Simulation summary

According to DFT-r2SCAN, rhombohedral CeTh6ZrO16 (R-3m) has a cell volume V (hexagonal axes, Z = 3) of 1012 Å³.
At the PET-OMat-S (machine-learned potential) level, hexagonal Y2N (P63mc) shows a cell volume V (6 atoms) of 126.0 Å³.
At the DFT-PBEsol level, tetragonal CaMnRhP2 (I-4m2) shows a cell volume V of 149.5 Å³ and a number of formula units Z of 2.
At the MACE-MPA-0 (a learned potential that was trained on PBE), at its own relaxed structure and not DFT's level, hexagonal Y5Sn3 (P63/mcm) shows a cell volume V (Z = 2) of 458.4 Å³ and a volume per atom of 28.65 Å³.
At the DFT-PBE level, trigonal In3AlN4 (P3m1) shows a cell volume V of 120.0 Å³, a number of formula units Z of 1 and a volume per atom of 14.99 Å³.
According to DFT-PBE, rock-salt BaS (Fm-3m) has a cell volume V (8 atoms) of 265.4 Å³.
At the r2SCAN+rVV10 level, K16Si8TeSe7S16 (Cm) shows a cell volume V (96 atoms) of 2717 Å³.
According to DFT-r2SCAN, half-Heusler LuPtSb (F-43m) has a cell volume V (Z = 4) of 273.7 Å³.
According to DFT-PBE, rhombohedral Tl3AsSe3 (R3m) has a cell volume V (hexagonal axes, Z = 3) of 660.0 Å³.
According to PET-MAD-S 1.6+D3(BJ) (machine-learned potential), triclinic Cd2SiGePAs3 (P1) has a cell volume V of 187.8 Å³ and a number of formula units Z of 1.
At the SCAN level, Heusler ZrNi2In (Fm-3m) shows a cell volume V of 242.9 Å³ and a number of formula units Z of 4.
At the r2SCAN+rVV10 level, monoclinic CuAu2Br6 (P21/c) shows a cell volume V of 484.0 Å³ and a number of formula units Z of 2.
According to PET-OMat-S (machine-learned potential), Ag9Li (P4/mmm) has a cell volume V of 174.8 Å³ and a number of formula units Z of 1.
At the r2SCAN+U level, orthorhombic MoBO3 (Cmcm) shows a cell volume V of 212.6 Å³, a number of atoms in the cell of 20 and a volume per atom of 10.63 Å³.
At the PET-OMAD-S (machine-learned potential) level, Hf2V2CN3 (C2/m) shows a cell volume V of 162.4 Å³ and a number of formula units Z of 2.
At the DFT-HSE06 level, orthorhombic CeCuAl3 (Fmm2) (remark: doubtful) shows a cell volume V (20 atoms) of 385.6 Å³.
At the DFT-r2SCAN level, Li2NbAsO6 (R-3) shows a cell volume V (hexagonal axes) of 286.6 Å³ and a number of atoms in the cell of 30.
According to DFT-r2SCAN, tetragonal Mn4SiO10 (P-421m) has a cell volume V of 266.7 Å³ and a number of atoms in the cell of 30.
At the DFT-r2SCAN level, tetragonal FeNiPt6 (I4/mmm) shows a cell volume V (16 atoms) of 231.1 Å³ and a volume per atom of 14.45 Å³.
At the r2SCAN+U level, orthorhombic La2Ti2O7 (Cmc21) shows a cell volume V (44 atoms) of 558.8 Å³ and a volume per atom of 12.70 Å³.
According to PET-OMat-S (machine-learned potential), monoclinic Fe2Ir4Ni3 (C2/m) (remark: not the ground state) has a cell volume V of 228.6 Å³ and a number of atoms in the cell of 18.
At the DFT-r2SCAN level, monoclinic MoNb2AlC3 (Cm) shows a cell volume V (14 atoms) of 163.5 Å³.
At the DFT-r2SCAN level, Ba17CdCr12S36 (P1) shows a cell volume V (66 atoms) of 1573 Å³.
According to DFT-PBE, trigonal Eu2H2Se (P-3m1) has a cell volume V (5 atoms) of 100.5 Å³.